DFT results

Q: What does DFT-r2SCAN give for the (001) face of L-Mg2NF (top layer Mg, then NF)?
A: The empty surface states below conduction bottom is 0.32 eV and the tensile surface stress averaged over directions is 2.0 N/m.

Q: What does DFT-r2SCAN give for the (101) face of tetragonal NaMgAs in P4/nmm (top layer Na, then Mg)?
A: The empty surface states below conduction bottom is 0.12 eV and the tensile surface stress averaged over directions is 0.5 N/m.